Computed values

formula	space group	system	method	remark	result
Pd2Cd3	P-3m1	-	SG4	-	bulk modulus 101 GPa
Sr2CaSnSe4	P2/m	-	hybrid DFT (HSE06)	-	calculated band gap 2.33 eV
tetragonal ordered Sc<sub>0.5</sub>Ga<sub>0.25</sub>Al<sub>0.25</sub>N	I-4	+1.5% uniaxial deformation along [110]	DFT (r2SCAN)	-	energy relative to the unstrained cell 1.151 meV/atom; uniaxial stress, positive in tension 1.925 GPa
triclinic C<sub>9</sub>H<sub>5</sub>N	P-1	under 1.5 GPa	r2SCAN+D3(BJ)	without LO-TO splitting	top optical phonon 3226 cm-1
V<sub>5</sub>Mo<sub>2</sub>	-	thin (100)-oriented layer, approximately 9 Å thick, {332} in cubic notation	hybrid DFT (HSE06)	-	calculated band gap 0.00 eV
MoRh2Pt4	C2/m	-	DFT (r2SCAN)	-	elastic constant (C11) 418 GPa; elastic constant (C12) 227 GPa; elastic constant (C13) 187 GPa; elastic constant (C22) 407 GPa; elastic constant (C23) 219 GPa; elastic constant (C33) 427 GPa
C6H4AgN5	P-1	holes	HSE06 + spin-orbit coupling	-	Seebeck coefficient at 900 K (doping 1e+18 per cm³) 788 μV/K; Seebeck coefficient at 900 K (doping 1e+19 per cm³) 590 μV/K; Seebeck coefficient at 900 K (doping 1e+20 per cm³) 391 μV/K; Seebeck coefficient at 900 K (doping 1e+21 per cm³) 192 μV/K
monoclinic CsOH·3H<sub>2</sub>O	P2<sub>1</sub>/c	O-site F, at (0.3, 0.53, 0.11) on a 4e lattice site	DD-RSH-CAM	-	transition level above valence band (+1/-1) 7.09 eV; transition level below conduction band (+1/-1) 2.44 eV
orthorhombic NbPdB	Cmcm	-	DFT (r2SCAN)	-	mean Bader basin volume (Nb) 12.1 Å³; mean Bader basin volume (Pd) 16.5 Å³; mean Bader basin volume (B) 8.8 Å³
kappa-Zr<sub>9</sub>Mo<sub>4</sub>Ni	-	-	DFT (r2SCAN)	-	permittivity at 633 nm (ε1) -3.3; permittivity at 633 nm (ε2) 27
Ti<sub>5</sub>Si<sub>3</sub>(0001) contact on Si<sub>0.5</sub>Ge<sub>0.5</sub>(111) with N at the Ge or Si site of the interface	-	areal density 1.88 × 10¹⁴ cm⁻²	hybrid DFT (HSE06)	another sort of site lies lower; a lone dopant may differ; an idealized interface; the same calculation in r2SCAN failed its lab check	electron barrier 0.52 eV; hole barrier 0.40 eV
cubic manganese(II) orthovanadate	P4<sub>3</sub>32	(210) surface plane	r2SCAN+U	-	surface ionization energy 6.57 eV